DFT results

formula & symmetry & theory & result \\
\hline
Hf$_{2}$CAs & R3m & r2SCAN & Drude plasma frequency 4.15 eV; rms Fermi velocity ⟨v_F²⟩^(1/2) 4.77 ×10⁵ m/s; electrical resistivity times electron MFP 14.0 ×10⁻¹⁶ Ω m²; minimum plasma energy ħω_p 3.11 eV; maximum plasma frequency 4.58 eV; resistivity × MFP along the best axis 11.7 ×10⁻¹⁶ Ω m² \\
NbZnAl & Imma & r2SCAN & Drude plasma frequency 2.25 eV; rms Fermi velocity ⟨v_F²⟩^(1/2) 5.13 ×10⁵ m/s; electrical resistivity times electron MFP 52.0 ×10⁻¹⁶ Ω m²; minimum plasma energy ħω_p 2.10 eV; maximum plasma frequency 2.35 eV; resistivity × MFP along the best axis 48.1 ×10⁻¹⁶ Ω m² \\
PtRuO$_{4}$ & Cmmm & r2SCAN & Drude plasma frequency 0.34 eV; rms Fermi velocity ⟨v_F²⟩^(1/2) 1.15 ×10⁵ m/s; electrical resistivity times electron MFP 527 ×10⁻¹⁶ Ω m²; minimum plasma energy ħω_p 0.30 eV; maximum plasma frequency 0.36 eV; resistivity × MFP along the best axis 464 ×10⁻¹⁶ Ω m² \\
TiVCu$_{4}$In$_{2}$ & P4/mmm & r2SCAN & Drude plasma frequency 1.61 eV; rms Fermi velocity ⟨v_F²⟩^(1/2) 1.75 ×10⁵ m/s; electrical resistivity times electron MFP 37.6 ×10⁻¹⁶ Ω m²; minimum plasma energy ħω_p 1.55 eV; maximum plasma frequency 1.72 eV; resistivity × MFP along the best axis 36.5 ×10⁻¹⁶ Ω m² \\
TiFe$_{2}$Rh & F$\bar{4}$3m & r2SCAN & Drude plasma frequency 3.25 eV; rms Fermi velocity ⟨v_F²⟩^(1/2) 3.83 ×10⁵ m/s; electrical resistivity times electron MFP 19.8 ×10⁻¹⁶ Ω m²; transport spin polarization 55 % \\
La$_{2}$IrAg & P2$_{1}$/m & r2SCAN & Drude plasma frequency 3.43 eV; rms Fermi velocity ⟨v_F²⟩^(1/2) 4.31 ×10⁵ m/s; electrical resistivity times electron MFP 19.2 ×10⁻¹⁶ Ω m²; minimum plasma energy ħω_p 3.02 eV; maximum plasma frequency 4.00 eV; resistivity × MFP along the best axis 14.9 ×10⁻¹⁶ Ω m² \\
Rh$_{2}$VGe & I4/mmm & r2SCAN & Drude plasma frequency 3.23 eV; rms Fermi velocity ⟨v_F²⟩^(1/2) 3.84 ×10⁵ m/s; electrical resistivity times electron MFP 20.9 ×10⁻¹⁶ Ω m²; minimum plasma energy ħω_p 2.20 eV; maximum plasma frequency 4.65 eV; resistivity × MFP along the best axis 12.0 ×10⁻¹⁶ Ω m² \\
Ti$_{5}$MoSn$_{2}$ & I4/mmm & r2SCAN & Drude plasma frequency 2.18 eV; rms Fermi velocity ⟨v_F²⟩^(1/2) 1.98 ×10⁵ m/s; electrical resistivity times electron MFP 23.5 ×10⁻¹⁶ Ω m²; minimum plasma energy ħω_p 2.10 eV; maximum plasma frequency 2.33 eV; resistivity × MFP along the best axis 20.2 ×10⁻¹⁶ Ω m² \\